DFT results

Compound  Symmetry  Functional  Result
PtIn2Se5  R-3m  r2SCAN+rVV10  unit cell volume (hexagonal axes) 1122 Å³; number of formula units Z 6; volume per atom 23.37 Å³
In4AsSb3  R3m  PBE  unit cell volume (hexagonal axes) 842.1 Å³; number of formula units Z 3
TaSi2C3  Imm2  rev-vdW-DF2  unit cell volume 138.9 Å³; number of atoms in the cell 12
Ba3Al2SnO9  P-3m1  PBEsol  unit cell volume (15 atoms) 188.1 Å³
MgCd5Te6  C222  r2SCAN  volume of the unit cell (Z = 2) 839.9 Å³
ordered Hf0.5Ti0.5O2  P-4m2  LDA+U  unit-cell volume 60.34 Å³; number of atoms in the cell 6
CrZn3P4  R-3m  r2SCAN+rVV10  unit cell volume (hexagonal axes) 857.8 Å³; number of atoms in the cell 48
ordered In2S2.5Se0.5  C2  PBE  cell volume V (20 atoms) 468.2 Å³